First-principles data

Formula  Space group  Functional  Result
Hg6SSe5  P3m1  GGA-PBE  unit cell volume 362.5 Å³; number of atoms in the cell 12
LaAu4In2  I4/mmm  r2SCAN+SOC  unit-cell volume 293.9 Å³; number of atoms in the cell 14; volume per atom 20.99 Å³